First-principles data

Crystal	Space group	Case	Method	Thermoelectric power (TEP) at 900 K with doping of 1e+18 per cubic centimetre [uV/K]	Thermoelectric power (TEP) at 900 K with doping of 1e+19 per cubic centimetre [uV/K]	Thermoelectric power (TEP) at 900 K with doping of 1e+20 per cubic centimetre [uV/K]
Lu2Ge2O7	P41212	electrons	r2SCAN + spin-orbit coupling	-526	-330	-151